{"formula": "aluminum orthovanadate", "sg": "P3121", "xc": "r²SCAN+D4", "E_form [eV per atom]": -2.85}
{"formula": "GeHg3O4", "sg": "P1", "xc": "r²SCAN+D3(BJ)", "E_form [eV per atom]": -0.87}
{"formula": "K5PaSe5", "sg": "C2/m", "xc": "r²SCAN+rVV10", "E_form [eV per atom]": -1.48}
{"formula": "Co4Sn6Y", "sg": "I-42m", "xc": "HSE06", "remark": "doubtful: it includes the strain energy of another functional's geometry", "E_form [eV per atom]": -0.05}
{"formula": "Ca2AgSbO6", "sg": "P21/m", "xc": "r2SCAN", "E_form [eV per atom]": -1.96}
{"formula": "Ac3K4NdS8", "sg": "R-3m", "xc": "r²SCAN+rVV10", "E_form [eV per atom]": -2.18}
{"formula": "CPbTi3", "sg": "Pm-3m", "xc": "LDA", "E_form [eV per atom]": -0.52}
{"formula": "Ge2IrPuRh", "sg": "I-4m2", "xc": "r2SCAN", "E_form [eV per atom]": -0.79}
{"formula": "Mg2ZrTaN4", "sg": "P2/m", "xc": "MS-PBEl", "remark": "doubtful: it includes the strain energy of another functional's geometry", "E_form [eV per atom]": -1.16}
{"formula": "Rb2Co2O3F2", "sg": "Cm", "xc": "PBE+U", "E_form [eV per atom]": -1.93}
{"formula": "Cu2GaInSe2Te2", "sg": "C2", "xc": "SevenNet-l3i5 (machine-learned potential)", "E_form [eV per atom]": -0.36}
{"formula": "Heusler Fe2SiTi", "xc": "HSE06", "E_form [eV per atom]": -0.32}
{"formula": "AsCsK2", "sg": "Fm-3m", "xc": "LDA+SOC", "remark": "doubtful: it includes the strain energy of another functional's geometry", "E_form [eV per atom]": -0.36}
{"formula": "Bi2Se2SnTe2", "sg": "Imm2", "xc": "PBEsol", "E_form [eV per atom]": -0.20}
{"formula": "Ca4MgS5", "sg": "Immm", "xc": "r2SCAN", "E_form [eV per atom]": -2.28}
{"formula": "Dy6ErS8", "sg": "Fm-3m", "xc": "r2SCAN", "E_form [eV per atom]": -2.35}
{"formula": "Cu2PdSc3", "sg": "P-3m1", "xc": "r2SCAN", "E_form [eV per atom]": -0.48}
{"formula": "HfZr4N6", "sg": "Cmcm", "xc": "r2SCAN", "E_form [eV per atom]": -1.84}
{"formula": "CCo2La2Si", "sg": "Immm", "xc": "r2SCAN", "E_form [eV per atom]": -0.43}
{"formula": "B4DyMo", "sg": "Pbam", "xc": "r2SCAN", "E_form [eV per atom]": -0.69}
{"formula": "CsCu2I3", "sg": "Cmcm", "xc": "r2SCAN", "E_form [eV per atom]": -0.73}
{"formula": "HfMgZn4", "sg": "P6/mmm", "xc": "PBEsol", "E_form [eV per atom]": -0.22}
{"formula": "MgNi", "sg": "P63/mmc", "xc": "PBEsol", "E_form [eV per atom]": -0.13}
{"formula": "NbS5V", "sg": "P21/m", "case": "atomically thin sheet, 1-layer-thick film", "xc": "rVV10", "E_form [eV per atom]": -0.90}